Computed values

## CrTaTe4 [P2/m]
DFT-LDA results
remark: another spin order may be lower
magnetic moment per formula unit: 2.43 μB

## CoPd5Cu6Sn4 [Fmmm]
HISS results
remark: another spin order may be lower
magnetic moment per formula unit: 1.92 μB

## Ru3 Si5 Ti8 [#97]
r2SCAN meta-GGA results
remark: the magnetic order is undecided
magnetic moment per formula unit: 1.18 μB

## Cu1 K2 O12 P4 [#9]
r2SCAN meta-GGA results
magnetic moment per formula unit: 1.00 μB

## La2 Mg1 [#139]
r2SCAN meta-GGA results
magnetic moment per formula unit: 0.8 μB

## Be1 Li1 Sb1 [#186]
r2SCAN meta-GGA results
magnetic moment per formula unit: 0.00 μB

## BaNiO3 [P63cm]
r²SCAN+U results
magnetic moment per formula unit: 0.00 μB

## C1 F1 N1 Si2 [#29]
r²SCAN+rVV10 results
magnetic moment per formula unit: 0.00 μB

## Au2 Cr3 Pt3 [#65]
DFT (PBEsol) results
remark: not the ground state
magnetic moment per formula unit: 10.07 μB

## O6 Pb1 Ru1 Sr2 [#123]
r2SCAN meta-GGA results
remark: doubtful; another spin order may be lower
magnetic moment per formula unit: 2.84 μB

## Ir5Al8 [Pm-3m]
r2SCAN meta-GGA results
magnetic moment per formula unit: 0.00 μB

## rubidium tetracyanoplatinate (Rb2Pt(CN)4) [#14]
r²SCAN+rVV10 results
magnetic moment per formula unit: 0.00 μB

## Fe2 Pd1 Ru1 [#47]
r2SCAN meta-GGA results
remark: another spin order may be lower
magnetic moment per formula unit: 5.61 μB

## Cu1 Nd2 Rh1 [#11]
r2SCAN meta-GGA results
remark: 4f moments left out
magnetic moment per formula unit: 0.00 μB

## S1 Sb1 Se1 [#156]
DFT (PBEsol) results
magnetic moment per formula unit: 0.00 μB

## Hf1 S4 V1 [#12]
r²SCAN+rVV10 results
magnetic moment per formula unit: 1.00 μB

## As2 Au1 Cl2 Cu5 Li6 O1 [#123]
SCAN results
magnetic moment per formula unit: 0.00 μB

## Co8H [P-3m1]
r2SCAN meta-GGA results
magnetic moment per formula unit: 14.01 μB

## Ga8 Pb1 S16 Sr3 [#70]
r2SCAN meta-GGA results
magnetic moment per formula unit: 0.00 μB

## Ni2 Sb1 Sr5 [#140]
r2SCAN meta-GGA results
remark: the magnetic order is undecided
magnetic moment per formula unit: 0.20 μB

## Au4 Fe1 [#166]
PBE+rVV10L results
remark: another spin order may be lower
magnetic moment per formula unit: 2.99 μB

## monocalcium aluminate (CaAl2O4) [#63]
r2SCAN meta-GGA results
magnetic moment per formula unit: 0.00 μB

## Ge1 O4 Sn1 [#65]
HSE06 hybrid DFT results
magnetic moment per formula unit: 0.00 μB

## O7 Sc2 Ti2 [#12]
r²SCAN+rVV10 results
magnetic moment per formula unit: 0.00 μB